## trigonal MgBeSbH (space group P3m1)
HSE06 results
remark: doubtful: it includes the strain energy of another functional's geometry
E$_{f}$: -0.1 eV/atom

## GaAl4N2Sb3 (space group I-4m2)
r2SCAN results
E$_{f}$: -0.2 eV/atom